First-principles data

BaO (P4/nmm) by r2SCAN+rVV10 => conventional cell volume 81.84 Å³, number of atoms in the cell 4